Calculated properties

Sb3AsTe6 in No. 11 / r2SCAN+rVV10 / total spin moment 0.00 μB/formula unit
Pd3Au2Bi in No. 164 / r2SCAN meta-GGA / total spin moment 0.00 μB/formula unit
Lu4Cu3ZnO12 in No. 6 / r2SCAN meta-GGA (remark: the magnetic order is undecided) / total spin moment 0.95 μB/formula unit
AuCo2Sn2 in No. 51 / WC (remark: another spin order may be lower) / total spin moment 0.53 μB/formula unit
NaBeP in P-6m2 / HSEsol / total spin moment 0.00 μB/formula unit
CoSn in No. 62 / r2SCAN meta-GGA / total spin moment 0.00 μB/formula unit
HgZnPo2 in I-42d / r2SCAN+rVV10 / total spin moment 0.00 μB/formula unit
Eu2AgAuAs2 in No. 187 / HSE06 hybrid DFT (remark: another spin order may be lower) / total spin moment 13.98 μB/formula unit
CuAsSe in No. 60 / r2SCAN meta-GGA / total spin moment 0.00 μB/formula unit
Ag3Ga3SiS8 in P-4 / HSE06 hybrid DFT / total spin moment 0.00 μB/formula unit
RbMgAs in No. 129 / r2SCAN meta-GGA / total spin moment 0.00 μB/formula unit
TbRhO3 in Pnma / r2SCAN meta-GGA (remark: 4f moments left out) / total spin moment 0.00 μB/formula unit
ScTi2S4 in No. 12 / r2SCAN meta-GGA / total spin moment 0.00 μB/formula unit
Ru2Pd3Sb5 in No. 62 / r2SCAN+rVV10 / total spin moment 0.00 μB/formula unit
Li2Ge2O5 in Imm2 / r2SCAN meta-GGA / total spin moment 0.00 μB/formula unit
NaSc2Ti6Mo2N11 in R-3m / r2SCAN meta-GGA / total spin moment 0.00 μB/formula unit
Ba5Cr5O14 in C2/m / r2SCAN meta-GGA / total spin moment 0.00 μB/formula unit
Na2BeSiO4 in No. 29 / r2SCAN meta-GGA / total spin moment 0.00 μB/formula unit
CsPt in No. 194 / r2SCAN meta-GGA / total spin moment 0.00 μB/formula unit
Li2SO4·H2O in No. 4 / r2SCAN meta-GGA / total spin moment 0.00 μB/formula unit
Cs2KMoBr6 in Fm-3m / r2SCAN+D3(BJ)-ATM (remark: other calculations of this phase find no net moment) / total spin moment 3.0 μB/formula unit
KTlCl2 in No. 225 / r2SCAN+rVV10 / total spin moment 0.00 μB/formula unit
CsFeP2O7 in P21/c / r2SCAN+U / total spin moment 0.00 μB/formula unit
LaCo4Ge3P9 in No. 146 / r2SCAN meta-GGA / total spin moment 0.00 μB/formula unit